compound; space group; system; method; remark; result
CaTi8S16; P-3m1; -; r2SCAN+rVV10; -; DOS(EF) 0.43 per eV per atom
Rb2LiDyBr6; Fm-3m; -; GW (G0W0@r2SCAN); 4f levels left out; "theoretical direct band gap 6.94 eV; quasiparticle weight at the valence band maximum 0.81; CBM quasiparticle weight Z 0.86"
SrGaNbO5; C2/c; -; DFT (r2SCAN); -; valence-band separation Ev1 − Ev2 0.09 eV
Li2Mn2GaTe5; C2; -; DFT (r2SCAN); -; B0 30 GPa
CaSc5Ga6; C2/m; -; DFT (r2SCAN); -; formation energy per atom -0.6 eV/atom
Sr2PtN2; I4/mmm; -; DFT (r2SCAN); may be too low, without LO-TO splitting; maximum phonon frequency 743 1/cm
Ag2GaAl3; P21/m; -; DFT (r2SCAN); -; "ε2^inter(3 eV) 15; ε2^inter(5 eV) 2.9"
ordered Cd0.25Zn0.75Se; P-4m2; Zn self-interstitial, in the growth that favours it most; r2SCAN+rVV10 with HSE06 band edges; further charges may be stable; formation energy for EF in the middle of the band gap 1.49 eV